Simulation summary

r2SCAN meta-GGA gives Mn5Si3 [I4/mcm] an energy above the hull (EAH) of 61 meV/atom, a cohesive energy of 4.09 eV atom⁻¹, a density of states at the Fermi energy of 0.47 per eV per atom, an unrenormalized Sommerfeld coefficient γ_0 of 8.80 mJ/(mol K²) and a theoretical density of 5.91 g/cm3. Experimentally, Mn5Si3 (P63/mcm) has a density of 6.02 g/cm³ (X-ray).
r2SCAN meta-GGA predicts that Ca2LaIr [Pnma] has an energy above the hull (EAH) of 19 meV/atom, a cohesive energy of 4.23 eV atom⁻¹, a density of states at the Fermi energy of 0.59 per eV per atom, an unrenormalized Sommerfeld coefficient γ_0 of 5.52 mJ/(mol K²), a theoretical density of 5.55 g/cm3 and a formation energy with SOC of -0.399 eV atom⁻¹.
PBEsol+DMFT gives the (100) surface of CoPt8 [I4/mmm] (8.2 Å film) a Sommerfeld constant of 90.45 mJ/(mol K²).
PET-OMAD-S (machine-learned potential) predicts that Mg4GeSn [R-3m, no. 166] has a lowest optical-branch frequency at the BZ center (negative for an imaginary mode) of 63.52 cm⁻¹, an average linear thermal expansion coefficient at 300 K of 19.63 ×10⁻⁶ K⁻¹, a CTE perpendicular to c at 300 K of 24.64 ×10⁻⁶ K⁻¹, a CTE ∥ c at 300 K of 9.627 ×10⁻⁶ K⁻¹, a Grüneisen γ(300 K) of 1.605 and a heat capacity at 300 K under constant pressure of 144.72 J/(mol K).
PBEsol+DMFT gives YPdNiIn [F-43m] a Sommerfeld constant of 6.948 mJ/(mol K²).
r2SCAN meta-GGA gives nickel scandium selenide (NiSc6Se5) [C2/m, no. 12] an energy above the hull (EAH) of 0.0 meV/atom, a cohesive energy of 5.08 eV atom⁻¹, a density of states at the Fermi energy of 0.23 per eV per atom, an unrenormalized Sommerfeld coefficient γ_0 of 6.6 mJ/(mol K²) and a theoretical density of 4.90 g/cm3.
r²SCAN+rVV10 gives barium gold phosphide (Ba2AuP3) [Fmmm, no. 69] an energy above the hull (EAH) of 121 meV/atom, a cohesive energy of 4.06 eV atom⁻¹, a density of states at the Fermi energy of 0.33 per eV per atom, an unrenormalized Sommerfeld coefficient γ_0 of 4.74 mJ/(mol K²), a theoretical density of 5.92 g/cm3 and a formation energy with SOC of -0.914 eV atom⁻¹.
DFT (PBEsol) gives TiPtAl2 [P4/mmm] a lowest optical-branch frequency at the BZ center (negative for an imaginary mode) of 132.9 cm⁻¹, an average linear thermal expansion coefficient at 300 K of 10.80 ×10⁻⁶ K⁻¹, a Grüneisen γ(300 K) of 2.030, a heat capacity at 300 K under constant pressure of 93.16 J/(mol K) and a 298.15 K entropy of 114.68 J/(mol K).